Crystal, Space group, System, Method, Remark, Result
Li2SeI6, R-3, "sheet, 3 layers", rVV10, -, energy of cleavage 0.3 J/m2
orthorhombic Cd₄SnTe₅, "Imm2, orthorhombic", -, DFT-HSE06, -, calculated minimum vertical band gap 1.826 eV
FeB, Cmcm, "(010) surface, ending in Fe over B", DFT-r2SCAN, -, vertical relaxation of surface iron (negative towards the centre of the slab) -0.13 angstrom
tetragonal HfCuSiAs(100) surface, "P4/nmm, tetragonal", film thickness 7.2 Å, rMS-RPBEl, doubtful: it includes the strain energy of another functional's geometry, surface energy γ 1.6 J/m2
stack of two MgAl₂Se₄ monolayers, -, -, r2SCAN+rVV10, -, normal stiffness K_n 38.8 GPa/nm; interlayer shear force constant per unit area 10.0 GPa/nm; vertical separation Δz from the lower layer's top atom to the upper layer's bottom atom 3.353 angstrom
Ni3Ga3Al, Ia-3d, -, DFT-r2SCAN, -, ρ_calc 7.54 g/cm³; ΔE vs. competing phases 24 meV/atom; atomisation energy per atom 4.20 eV atom⁻¹; N(E_F) 0.38 per eV per atom
tetragonal Mg₂FeNi₅B₂, "P4/mbm, tetragonal", -, DFT-r2SCAN, -, EFG V_zz (Mg) -0.48 ×10²¹ V/m²; electric field gradient asymmetry η at the magnesium nucleus 0.28; Mg quadrupolar coupling constant C_Q (absolute value) 2.32 MHz; highest nuclear quadrupole resonance frequency of magnesium 0.687 MHz; EFG V_zz (Fe) 5.55 ×10²¹ V/m²; electric field gradient asymmetry η at the iron nucleus 0.00
TaPd6Al, P4/mmm, -, DFT-r2SCAN, -, bulk modulus K 202 GPa
MgCdZn2Se4, I-42m, neutral Se vacancy, DFT-HSE06, -, change in total supercell magnetisation on introducing a vacancy 0.00 μB
hexagonal TbH₃, -, negative charge carriers (e⁻), r2SCAN with spin–orbit coupling, "The undoped crystal's own electrons and holes change the coefficient by 10 μV/K or more up to 10¹⁹ per cm³ at 300 K, up to 10¹⁹ at 600 K and up to 10²⁰ at 900 K, and the second set's often at heavier doping and lower temperature too. Those values, of which some even have their sign reversed, hang on the gap, and on giving electrons and holes the same relaxation time. r2SCAN can close a real gap. In the DFT code and without spin-orbit coupling, HSE06 gives these bands a gap of 0.27 eV", (PF/τ)_max (300 K) 2.6 ×10¹⁰ W/(m K² s); (PF/τ)_max (600 K) 7.2 ×10¹⁰ W/(m K² s); (PF/τ)_max (900 K) 13 ×10¹⁰ W/(m K² s)
orthorhombic YMoRu, "Imma, orthorhombic", -, DFT-r2SCAN, -, bulk resistivity times mean free path along the axis where the product is largest 12.4 ×10⁻¹⁶ Ω m²
monoclinic Cu₂HgSiTe₂Se₂, "C2, monoclinic", "Vac(Se) center, at the defect's most favorable μ limit", r2SCAN+rVV10 with HSE06 band edges, -, defect formation energy with E_F halfway between the VBM and CBM 1.23 eV